Simulation summary

r²SCAN gives Sc4ZnSnN2 in P-6m2 an electronic density of states at the Fermi level N(EF) of 0.58 per eV per atom.

r²SCAN predicts that TiAu4Al in C2/m has an electronic density of states at the Fermi level N(EF) of 0.28 per eV per atom.